formula; symmetry; system; functional; remark; Sommerfeld coefficient γ [mJ/(mol K²)]
Lu2Ni2In; P4/mbm; (100) surface, 3.6 Å film; PBEsol+DMFT; -; 15.365
Fe6BN2; P-31m; at 15 GPa; PBEsol+DMFT; -; 79.722
La2Ni4P3; I-4m2; -; PBEsol+DMFT; doubtful: differences from other cells or methods may come from unequal k-meshes, smearings or other settings; 5.283
MgNb2C; R3m; -; PBEsol+DMFT; -; 4.752
NbTaCo3Ag; R3m; -; PBEsol+DMFT; -; 13.200
Ca2WTiO6; C2/m; -; PBEsol+DMFT; -; 11.04
ZrTiSi; Fmmm; -; PBEsol+DMFT; -; 5.595
VPtGa; I4mm; -; PBEsol+DMFT; -; 8.031